Simulation summary

crystal, space group, theory, result
Ba2PbZrO6, "Fm-3m, #225", r²SCAN, 4d orbital population per Zr atom (occupied states) 1.9; occupied Zr 4d band center relative to the valence band maximum -2.58 eV; 2p orbital population per O atom (occupied states) 5.1; occupied O 2p band center relative to the valence band maximum -1.50 eV
Mg2NiAuN, "P4/mmm, #123", r²SCAN, 3d orbital population per Ni atom (occupied states) 8.7; centroid of the occupied Ni 3d PDOS (EF = 0) -2.10 eV; 5d orbital population per Au atom (occupied states) 9.8; centroid of the occupied Au 5d PDOS (EF = 0) -4.99 eV; 2p orbital population per N atom (occupied states) 4.7; centroid of the occupied N 2p PDOS (EF = 0) -4.85 eV
BaMg2Sb2, "P-3m1, #164", r2SCAN+rVV10, 5p orbital population per Ba atom (occupied states) 6.0; occupied Ba 5p band center relative to the valence band maximum -13.36 eV; 5s orbital population per Sb atom (occupied states) 1.8; occupied Sb 5s band center relative to the valence band maximum -8.57 eV; 5p orbital population per Sb atom (occupied states) 5.0; occupied Sb 5p band center relative to the valence band maximum -1.66 eV
Nd2(HPO3)3·H2O, "P21/c, #14", r²SCAN, 2p orbital population per O atom (occupied states) 5.0; occupied O 2p band center relative to the valence band maximum -2.33 eV
La3AgGa, "Cmcm, #63", r²SCAN, 4s orbital population per Ga atom (occupied states) 1.2; centroid of the occupied Ga 4s PDOS (EF = 0) -5.90 eV; 4p orbital population per Ga atom (occupied states) 2.2; centroid of the occupied Ga 4p PDOS (EF = 0) -1.31 eV
La2Rh4Sn3Ge, P-4m2, r²SCAN, 5s orbital population per Sn atom (occupied states) 1.3; centroid of the occupied Sn 5s PDOS (EF = 0) -7.90 eV; 5p orbital population per Sn atom (occupied states) 2.6; centroid of the occupied Sn 5p PDOS (EF = 0) -3.04 eV; 4s orbital population per Ge atom (occupied states) 1.4; centroid of the occupied Ge 4s PDOS (EF = 0) -8.76 eV
La5Rh2Pd2, "Cmce, #64", r²SCAN, 5d orbital population per La atom (occupied states) 2.1; centroid of the occupied La 5d PDOS (EF = 0) -2.17 eV; 4f orbital population per La atom (occupied states) 0.2; centroid of the occupied La 4f PDOS (EF = 0) -2.05 eV; 4d orbital population per Rh atom (occupied states) 8.3; centroid of the occupied Rh 4d PDOS (EF = 0) -2.50 eV
La2Co3RuSi4, "P-4m2, #115", r²SCAN, 4d orbital population per Ru atom (occupied states) 7.5; centroid of the occupied Ru 4d PDOS (EF = 0) -2.86 eV; 3p orbital population per Si atom (occupied states) 2.9; centroid of the occupied Si 3p PDOS (EF = 0) -3.33 eV
C10H7F2MnO2, "P-1, #2", r2SCAN+rVV10, 3d orbital population per Mn atom (occupied states) 5.8; occupied Mn 3d band center relative to the valence band maximum -1.63 eV; 1s orbital population per H atom (occupied states) 0.7; occupied H 1s band center relative to the valence band maximum -6.61 eV; 2p orbital population per C atom (occupied states) 2.6; occupied C 2p band center relative to the valence band maximum -5.20 eV
K2UCl6, "P-1, #2", r2SCAN+U, 3p orbital population per K atom (occupied states) 6.0; occupied K 3p band center relative to the valence band maximum -12.53 eV; 6d orbital population per U atom (occupied states) 2.1; 5f orbital population per U atom (occupied states) 2.8; occupied U 5f band center relative to the valence band maximum -0.77 eV; 3p orbital population per Cl atom (occupied states) 5.4
MgNi2F6, P-31m, r2SCAN+U, 3d orbital population per Ni atom (occupied states) 8.1; occupied Ni 3d band center relative to the valence band maximum -1.53 eV; 2p orbital population per F atom (occupied states) 5.8; occupied F 2p band center relative to the valence band maximum -2.99 eV
Ba3Sn2Bi3, "C2/m, #12", r2SCAN+rVV10, 5p orbital population per Ba atom (occupied states) 6.0; centroid of the occupied Ba 5p PDOS (EF = 0) -14.02 eV; 5s orbital population per Sn atom (occupied states) 1.6; centroid of the occupied Sn 5s PDOS (EF = 0) -7.19 eV; 5p orbital population per Sn atom (occupied states) 3.0; centroid of the occupied Sn 5p PDOS (EF = 0) -2.41 eV
Sc2Ir5P2, "P4/mmm, #123", r²SCAN, 3d orbital population per Sc atom (occupied states) 1.8; centroid of the occupied Sc 3d PDOS (EF = 0) -2.87 eV; 5d orbital population per Ir atom (occupied states) 8.0; centroid of the occupied Ir 5d PDOS (EF = 0) -3.24 eV; 3p orbital population per P atom (occupied states) 3.5; centroid of the occupied P 3p PDOS (EF = 0) -6.15 eV
Ba2SbCl, "Pnma, #62", r2SCAN+rVV10, 5p orbital population per Ba atom (occupied states) 5.9; occupied Ba 5p band center relative to the valence band maximum -13.80 eV; 5s orbital population per Sb atom (occupied states) 1.8; occupied Sb 5s band center relative to the valence band maximum -7.83 eV; 5p orbital population per Sb atom (occupied states) 5.0; occupied Sb 5p band center relative to the valence band maximum -1.02 eV
Ga4B6O15, "R3, #146", r²SCAN, 4s orbital population per Ga atom (occupied states) 0.5; occupied Ga 4s band center relative to the valence band maximum -6.43 eV; 4p orbital population per Ga atom (occupied states) 0.8; occupied Ga 4p band center relative to the valence band maximum -4.46 eV; 2p orbital population per B atom (occupied states) 1.0; occupied B 2p band center relative to the valence band maximum -4.68 eV
Pd2ZrSe3, "P21/m, #11", r2SCAN+rVV10, 4d orbital population per Pd atom (occupied states) 9.1; centroid of the occupied Pd 4d PDOS (EF = 0) -2.89 eV; 4d orbital population per Zr atom (occupied states) 2.9; centroid of the occupied Zr 4d PDOS (EF = 0) -2.77 eV; 4p orbital population per Se atom (occupied states) 4.4; centroid of the occupied Se 4p PDOS (EF = 0) -3.27 eV
Rb3UNp3S8, "R-3m, #166", r2SCAN+rVV10, 5f orbital population per Np atom (occupied states) 4.2; occupied Np 5f band center relative to the valence band maximum -0.79 eV; 3p orbital population per S atom (occupied states) 4.7; occupied S 3p band center relative to the valence band maximum -3.28 eV
CaSc4Te6, "Cmcm, #63", r2SCAN+rVV10, 3d orbital population per Sc atom (occupied states) 1.8; centroid of the occupied Sc 3d PDOS (EF = 0) -3.03 eV; 5s orbital population per Te atom (occupied states) 1.8; centroid of the occupied Te 5s PDOS (EF = 0) -12.11 eV; 5p orbital population per Te atom (occupied states) 4.8; centroid of the occupied Te 5p PDOS (EF = 0) -3.72 eV
Fe2Si, Pnma, r²SCAN, 3d orbital population per Fe atom (occupied states) 6.9; centroid of the occupied Fe 3d PDOS (EF = 0) -2.92 eV; 3p orbital population per Si atom (occupied states) 3.2; centroid of the occupied Si 3p PDOS (EF = 0) -4.92 eV
Ce2MgN2Se2, "C2/m, #12", r²SCAN, 4p orbital population per Se atom (occupied states) 4.8; occupied Se 4p band center relative to the valence band maximum -2.03 eV
Y2GeSi, "Pmc21, #26", r²SCAN, 4d orbital population per Y atom (occupied states) 2.2; centroid of the occupied Y 4d PDOS (EF = 0) -2.11 eV; 4s orbital population per Ge atom (occupied states) 1.3; centroid of the occupied Ge 4s PDOS (EF = 0) -9.01 eV; 4p orbital population per Ge atom (occupied states) 3.0; centroid of the occupied Ge 4p PDOS (EF = 0) -3.01 eV
Ga4Bi3As, "P-43m, #215", r2SCAN+rVV10, 4s orbital population per Ga atom (occupied states) 1.2; centroid of the occupied Ga 4s PDOS (EF = 0) -6.75 eV; 4p orbital population per Ga atom (occupied states) 1.9; 6s orbital population per Bi atom (occupied states) 1.5; centroid of the occupied Bi 6s PDOS (EF = 0) -11.24 eV; 6p orbital population per Bi atom (occupied states) 3.3
PbHfO3, Pbam, r²SCAN, 6s orbital population per Pb atom (occupied states) 1.8; occupied Pb 6s band center relative to the valence band maximum -5.53 eV; 6p orbital population per Pb atom (occupied states) 0.9; occupied Pb 6p band center relative to the valence band maximum -3.09 eV; 5d orbital population per Hf atom (occupied states) 1.7; occupied Hf 5d band center relative to the valence band maximum -3.52 eV
LiCaMgSiN3, "C2/m, #12", r²SCAN, 3p orbital population per Si atom (occupied states) 1.1; occupied Si 3p band center relative to the valence band maximum -4.13 eV; 2p orbital population per N atom (occupied states) 4.8; occupied N 2p band center relative to the valence band maximum -2.45 eV